Computed values

tetragonal FrK2CrO4 (space group I-42m, No. 121)
functional: r2SCAN + spin-orbit coupling
mL(Cr) with spins along the c direction: -0.002 μB
Cr orbital moment for magnetization along the a axis: -0.021 μB

orthorhombic Hf3NbMn4 (space group Pmmm, No. 47)
functional: r2SCAN + spin-orbit coupling
mL(Nb) with spins along the c direction: -0.025 μB
Nb orbital moment for magnetization along the b axis: -0.026 μB

orthorhombic Fr2CoMnS4 (space group Fddd, No. 70)
functional: r2SCAN + spin-orbit coupling
Fr orbital moment for magnetization along the b axis: 0.002 μB
Co orbital moment for magnetization along the b axis: 0.063 μB
Mn orbital moment for magnetization along the b axis: 0.013 μB
Fr orbital moment for magnetization along the a axis: 0.002 μB
Co orbital moment for magnetization along the a axis: 0.070 μB
Mn orbital moment for magnetization along the a axis: 0.002 μB

tetragonal Sr2CoPdN (space group P4/mmm, No. 123)
functional: r2SCAN + spin-orbit coupling
mL(Co) with spins along the c direction: 0.029 μB
Co orbital moment for magnetization along the b axis: 0.064 μB

orthorhombic HfMoCr (space group Imma, No. 74)
functional: r2SCAN + spin-orbit coupling
mL(Cr) with spins along the c direction: -0.050 μB
Cr orbital moment for magnetization along the b axis: -0.040 μB

tetragonal Fe8N (space group I4/mmm, No. 139)
functional: r2SCAN + spin-orbit coupling
mL(N) with spins along the c direction: -0.002 μB

rhombohedral ScCo12B6 (space group R-3m, No. 166)
functional: r2SCAN + spin-orbit coupling
mL(Sc) with spins along the c direction: 0.000 μB

orthorhombic CoNiRh (space group Imm2, No. 44)
functional: r2SCAN + spin-orbit coupling
mL(Co) with spins along the c direction: 0.088 μB
mL(Ni) with spins along the c direction: 0.059 μB
Co orbital moment for magnetization along the b axis: 0.084 μB
Ni orbital moment for magnetization along the b axis: 0.052 μB

MgCo4Zn8 (space group I4/mmm)
functional: r2SCAN + spin-orbit coupling
mL(Co) with spins along the c direction: 0.055 μB
Co orbital moment for magnetization along the a axis: 0.069 μB

tetragonal Ni9CuGa2 (space group P4/mmm, No. 123)
functional: r2SCAN + spin-orbit coupling
mL(Cu) with spins along the c direction: 0.008 μB
Cu orbital moment for magnetization along the a axis: 0.005 μB

tetragonal BaMnCuAs2 (space group I-4m2, No. 119)
functional: r2SCAN + spin-orbit coupling
mL(As) with spins along the c direction: 0.003 μB

orthorhombic CdCr2SeS3 (space group Imm2, No. 44)
functional: r2SCAN + spin-orbit coupling
mL(Se) with spins along the c direction: 0.003 μB

tetragonal FeNi (space group I41/amd, No. 141)
functional: r2SCAN + spin-orbit coupling
mL(Ni) with spins along the c direction: 0.049 μB
Ni orbital moment for magnetization along the a axis: 0.050 μB

tetragonal Fe2Pt9Zn (space group P4/mmm, No. 123)
functional: r2SCAN + spin-orbit coupling
mL(Fe) with spins along the c direction: 0.039 μB
Fe orbital moment for magnetization along the b axis: 0.048 μB

quaternary Heusler TaFeCoAl
functional: r2SCAN + spin-orbit coupling
mL(Co) with spins along the c direction: 0.059 μB
Co orbital moment for magnetization along the a axis: 0.050 μB

tetragonal TaFe2Rh (space group P4/mmm, No. 123)
functional: r2SCAN + spin-orbit coupling
mL(Ta) with spins along the c direction: -0.042 μB
mL(Rh) with spins along the c direction: 0.007 μB
Ta orbital moment for magnetization along the a axis: -0.042 μB
Fe orbital moment for magnetization along the a axis: 0.059 μB

rhombohedral FeIr2Al4 (space group R-3m, No. 166)
functional: r2SCAN + spin-orbit coupling
mL(Fe) with spins along the c direction: 0.097 μB
mL(Ir) with spins along the c direction: 0.020 μB
Fe orbital moment for magnetization along the a axis: 0.078 μB

trigonal SrRhAsO6 (space group P312, No. 149)
functional: r2SCAN + spin-orbit coupling
mL(O) with spins along the c direction: 0.005 μB
orbital moment μL of Rh with magnetisation parallel to [1 −1 0]: 0.070 μB

orthorhombic SrCaCuO3 (space group Imm2, No. 44)
functional: r2SCAN + spin-orbit coupling
mL(Cu) with spins along the c direction: 0.016 μB
Cu orbital moment for magnetization along the b axis: 0.016 μB

cubic HfZrFeCu (space group F-43m, No. 216)
functional: r2SCAN + spin-orbit coupling
Hf orbital moment for magnetization along the a axis: -0.020 μB
Zr orbital moment for magnetization along the a axis: -0.027 μB
Fe orbital moment for magnetization along the a axis: 0.025 μB
Cu orbital moment for magnetization along the a axis: 0.006 μB

YCr2C2 (space group Fddd)
functional: r2SCAN + spin-orbit coupling
Cr orbital moment for magnetization along the b axis: -0.011 μB
mL(Cr) with spins along the c direction: -0.013 μB

rhombohedral Sc2Ru3Ga (space group R-3m, No. 166)
functional: r2SCAN + spin-orbit coupling
mL(Sc) with spins along the c direction: -0.004 μB
mL(Ga) with spins along the c direction: 0.002 μB

orthorhombic VCoNiIr (space group Pmmm, No. 47)
functional: r2SCAN + spin-orbit coupling
mL(Ni) with spins along the c direction: 0.004 μB

trigonal HgVSbCl6 (space group P312, No. 149)
functional: r2SCAN + spin-orbit coupling
mL(V) with spins along the c direction: -0.051 μB
mL(Sb) with spins along the c direction: 0.003 μB
orbital moment μL of V with magnetisation parallel to [1 −1 0]: -0.045 μB
orbital moment μL of Sb with magnetisation parallel to [1 −1 0]: 0.002 μB

V2CrFe (space group Fm-3m)
functional: r2SCAN + spin-orbit coupling
V orbital moment for magnetization along the a axis: -0.023 μB
Cr orbital moment for magnetization along the a axis: -0.007 μB
Fe orbital moment for magnetization along the a axis: 0.034 μB

orthorhombic TaFeGe (space group Pnma, No. 62)
functional: r2SCAN + spin-orbit coupling
Fe orbital moment for magnetization along the b axis: 0.142 μB
Fe orbital moment for magnetization along the a axis: 0.126 μB

orthorhombic Ni2RhZn (space group Cmmm, No. 65)
functional: r2SCAN + spin-orbit coupling
Ni orbital moment for magnetization along the b axis: 0.028 μB
Ni orbital moment for magnetization along the a axis: 0.025 μB

La2TiPd3Sb4 (space group P-4m2)
functional: r2SCAN + spin-orbit coupling
mL(Ti) with spins along the c direction: -0.013 μB

cadmium chromium selenide spinel
functional: r2SCAN + spin-orbit coupling
Cr orbital moment for magnetization along the a axis: -0.005 μB
Se orbital moment for magnetization along the a axis: 0.003 μB

Heusler Rh2MnSn (space group Fm-3m, No. 225)
functional: r2SCAN + spin-orbit coupling
Rh orbital moment for magnetization along the a axis: 0.018 μB
Mn orbital moment for magnetization along the a axis: 0.016 μB

L21 Co2FeSi
functional: r2SCAN + spin-orbit coupling
Co orbital moment for magnetization along the a axis: 0.036 μB
Fe orbital moment for magnetization along the a axis: 0.037 μB

tetragonal CrNiRh2 (space group P4/mmm, No. 123)
functional: r2SCAN + spin-orbit coupling
mL(Ni) with spins along the c direction: 0.061 μB
Cr orbital moment for magnetization along the a axis: 0.000 μB
Ni orbital moment for magnetization along the a axis: 0.046 μB